DFT results

Fe5Co in P-1, No. 2
functional: r²SCAN
Fe 3d electron count per atom (filled states): 6.8
barycentre of the filled part of the Fe 3d band referenced to the Fermi energy: -2.36 eV
Co 3d electron count per atom (filled states): 7.7
barycentre of the filled part of the Co 3d band referenced to the Fermi energy: -2.67 eV

LiBeB14 in Imma, No. 74
functional: r²SCAN
B 2p electron count per atom (filled states): 2.4
barycentre of the filled part of the B 2p band referenced to the Fermi energy: -4.53 eV

KSrF3 in Pnma, No. 62
functional: r²SCAN
K 3p electron count per atom (filled states): 6.0
normalized first moment of the occupied K 3p projected density of states about the VBM: -9.47 eV
F 2p electron count per atom (filled states): 5.8
normalized first moment of the occupied F 2p projected density of states about the VBM: -0.43 eV

ZrPdAu4 in C2/m, No. 12
functional: r²SCAN
Zr 4d electron count per atom (filled states): 3.1
barycentre of the filled part of the Zr 4d band referenced to the Fermi energy: -3.13 eV
Pd 4d electron count per atom (filled states): 9.4
barycentre of the filled part of the Pd 4d band referenced to the Fermi energy: -2.77 eV
Au 5d electron count per atom (filled states): 9.6
barycentre of the filled part of the Au 5d band referenced to the Fermi energy: -4.84 eV

C4H6N3NaO6 in P21/c, No. 14
functional: r2SCAN+rVV10
C 2p electron count per atom (filled states): 2.3
normalized first moment of the occupied C 2p projected density of states about the VBM: -5.36 eV
O 2p electron count per atom (filled states): 4.8
normalized first moment of the occupied O 2p projected density of states about the VBM: -2.71 eV
N 2p electron count per atom (filled states): 3.3
normalized first moment of the occupied N 2p projected density of states about the VBM: -3.91 eV

Hf6O in P-31m
functional: r²SCAN
Hf 5d electron count per atom (filled states): 2.9
barycentre of the filled part of the Hf 5d band referenced to the Fermi energy: -1.72 eV
O 2p electron count per atom (filled states): 4.8
barycentre of the filled part of the O 2p band referenced to the Fermi energy: -7.40 eV

LaRu2Sn2 in I4/mmm, No. 139
functional: r²SCAN
La 5d electron count per atom (filled states): 1.9
barycentre of the filled part of the La 5d band referenced to the Fermi energy: -2.25 eV
La 4f electron count per atom (filled states): 0.2
barycentre of the filled part of the La 4f band referenced to the Fermi energy: -1.52 eV
Ru 4d electron count per atom (filled states): 7.6
barycentre of the filled part of the Ru 4d band referenced to the Fermi energy: -1.78 eV

Mn2CuZn6 in P6/mmm, No. 191
functional: r²SCAN
Mn 3d electron count per atom (filled states): 5.8
barycentre of the filled part of the Mn 3d band referenced to the Fermi energy: -3.12 eV
Cu 3d electron count per atom (filled states): 9.8
barycentre of the filled part of the Cu 3d band referenced to the Fermi energy: -3.23 eV
Zn 3d electron count per atom (filled states): 10
barycentre of the filled part of the Zn 3d band referenced to the Fermi energy: -7.89 eV

CoZn2Ga in Pmmn, No. 59
functional: r²SCAN
Ga 4p electron count per atom (filled states): 3.1
barycentre of the filled part of the Ga 4p band referenced to the Fermi energy: -4.42 eV

GdFeC2 in Amm2, No. 38
functional: r²SCAN
C 2p electron count per atom (filled states): 3.3
barycentre of the filled part of the C 2p band referenced to the Fermi energy: -5.00 eV

Sc6CrSb2 in P-62m, No. 189
functional: r²SCAN
Sc 3d electron count per atom (filled states): 1.9
barycentre of the filled part of the Sc 3d band referenced to the Fermi energy: -1.37 eV
Cr 3d electron count per atom (filled states): 5.1
barycentre of the filled part of the Cr 3d band referenced to the Fermi energy: -1.72 eV
Sb 5s electron count per atom (filled states): 1.6
barycentre of the filled part of the Sb 5s band referenced to the Fermi energy: -10.01 eV

terbium tetraboride (TbB4) in P4/mbm, No. 127
functional: r²SCAN
Tb 5d electron count per atom (filled states): 1.9
barycentre of the filled part of the Tb 5d band referenced to the Fermi energy: -4.08 eV
B 2p electron count per atom (filled states): 2.4
barycentre of the filled part of the B 2p band referenced to the Fermi energy: -5.29 eV

Na3Fe(NH3)(CN)5·7H2O in P-1, No. 2
functional: r2SCAN+rVV10
N 2p electron count per atom (filled states): 3.8
normalized first moment of the occupied N 2p projected density of states about the VBM: -3.86 eV
H 1s electron count per atom (filled states): 0.4
normalized first moment of the occupied H 1s projected density of states about the VBM: -7.72 eV

In5AtBr4 in C2/m
functional: r2SCAN+rVV10
In 5s electron count per atom (filled states): 1.8
normalized first moment of the occupied In 5s projected density of states about the VBM: -3.53 eV
In 5p electron count per atom (filled states): 1.0
At 6p electron count per atom (filled states): 5.1
normalized first moment of the occupied At 6p projected density of states about the VBM: -2.42 eV
Br 4p electron count per atom (filled states): 5.3

RbInAl2Br8 in R-3, No. 148
functional: r2SCAN+rVV10
Br 4p electron count per atom (filled states): 5.4
normalized first moment of the occupied Br 4p projected density of states about the VBM: -2.05 eV

Ti2Co2Ni in Cmcm, No. 63
functional: r²SCAN
Ti 3d electron count per atom (filled states): 3.0
barycentre of the filled part of the Ti 3d band referenced to the Fermi energy: -2.39 eV
Co 3d electron count per atom (filled states): 7.8
barycentre of the filled part of the Co 3d band referenced to the Fermi energy: -2.61 eV
Ni 3d electron count per atom (filled states): 8.8
barycentre of the filled part of the Ni 3d band referenced to the Fermi energy: -2.44 eV

Ti2VPd9 in P4/mmm, No. 123
functional: r²SCAN
Ti 3d electron count per atom (filled states): 2.6
barycentre of the filled part of the Ti 3d band referenced to the Fermi energy: -2.72 eV
V 3d electron count per atom (filled states): 3.6
barycentre of the filled part of the V 3d band referenced to the Fermi energy: -1.84 eV
Pd 4d electron count per atom (filled states): 9.3
barycentre of the filled part of the Pd 4d band referenced to the Fermi energy: -3.30 eV

Sr3SnAs4 in Pnma, No. 62
functional: r2SCAN+rVV10
Sn 5s electron count per atom (filled states): 1.3
normalized first moment of the occupied Sn 5s projected density of states about the VBM: -8.20 eV
Sn 5p electron count per atom (filled states): 2.4
As 4s electron count per atom (filled states): 1.7
normalized first moment of the occupied As 4s projected density of states about the VBM: -10.25 eV
As 4p electron count per atom (filled states): 4.2

C12H10N6 in P-1, No. 2
functional: r2SCAN+rVV10
C 2p electron count per atom (filled states): 2.7
normalized first moment of the occupied C 2p projected density of states about the VBM: -5.85 eV
H 1s electron count per atom (filled states): 0.7
normalized first moment of the occupied H 1s projected density of states about the VBM: -6.93 eV
N 2p electron count per atom (filled states): 3.5
normalized first moment of the occupied N 2p projected density of states about the VBM: -4.95 eV

ThReBr in P-3m1, No. 164
functional: r2SCAN+rVV10
Th 6d electron count per atom (filled states): 2.6
barycentre of the filled part of the Th 6d band referenced to the Fermi energy: -3.03 eV
Th 5f electron count per atom (filled states): 0.5
barycentre of the filled part of the Th 5f band referenced to the Fermi energy: -2.37 eV
Re 5d electron count per atom (filled states): 5.9
barycentre of the filled part of the Re 5d band referenced to the Fermi energy: -2.94 eV

EuGa in C2/m, No. 12
functional: r²SCAN
Ga 4p electron count per atom (filled states): 2.1
barycentre of the filled part of the Ga 4p band referenced to the Fermi energy: -1.77 eV

YAu4Bi in F-43m, No. 216
functional: r²SCAN
Y 4d electron count per atom (filled states): 1.9
barycentre of the filled part of the Y 4d band referenced to the Fermi energy: -3.47 eV
Au 5d electron count per atom (filled states): 9.7
barycentre of the filled part of the Au 5d band referenced to the Fermi energy: -4.79 eV
Bi 6s electron count per atom (filled states): 1.9
barycentre of the filled part of the Bi 6s band referenced to the Fermi energy: -10.91 eV

AgSbCl6 in P42/m, No. 84
functional: r2SCAN+rVV10
Ag 4d electron count per atom (filled states): 9.9
normalized first moment of the occupied Ag 4d projected density of states about the VBM: -1.51 eV
Sb 5s electron count per atom (filled states): 1.3
normalized first moment of the occupied Sb 5s projected density of states about the VBM: -10.95 eV
Sb 5p electron count per atom (filled states): 2.2
Cl 3p electron count per atom (filled states): 5.4

LaMgAu4Al2 in R-3m
functional: r²SCAN
Al 3p electron count per atom (filled states): 2.6
barycentre of the filled part of the Al 3p band referenced to the Fermi energy: -3.58 eV

Ba3LaTi2O9 in P-3m1
functional: r²SCAN
Ti 3d electron count per atom (filled states): 2.0
barycentre of the filled part of the Ti 3d band referenced to the Fermi energy: -2.72 eV
O 2p electron count per atom (filled states): 5.0
barycentre of the filled part of the O 2p band referenced to the Fermi energy: -1.77 eV